Simulation summary

We ran r2SCAN+rVV10 on potassium hexaboride (No. 221) and found that its cohesive energy is 5.61 eV per atom. When Ti2VSi3 (Amm2) (at 8 GPa) is calculated with HSE06, the theoretical Eg is 0.00 eV.